Computed values

We ran DFT (PBE) on Ta3SbO10 (Pm) and found that its unit cell volume is 198.0 Å³ and its number of formula units Z is 1.
When indium bismuth selenide (In4Bi3Se) (I-42m) is calculated with r2SCAN+SOC, the unit cell volume (16 atoms) is 604.9 Å³.